First-principles data

orpiment (As₂S₃), under biaxial strain of +2% in the (010) plane, other dimensions fixed by LMBJ -> theoretical smallest direct gap 2.761 eV; vs experimental value: unstrained As2S3 (phase not stated): smallest direct gap 2.9 eV (single crystal, optical absorption and reflectivity)